## AsBe3GaTe3 [R3m, #160]
DFT-r2SCAN results
cell volume V (hexagonal axes): 544.8 Å³
number of atoms in the cell: 24